Au3BaGe (space group I4mm) by PBEsol → volume of the unit cell (Z = 2) 226.9 Å³
L12 Cu3Au (space group Pm-3m) by EAM (force field) → volume of the unit cell 52.11 Å³, number of formula units Z 1
Pd2SrSb (space group R-3m) by BEEF-vdW → volume of the unit cell (hexagonal axes, Z = 3) 296.0 Å³
C15 Zn2Zr by r2SCAN → volume of the unit cell (24 atoms) 395.3 Å³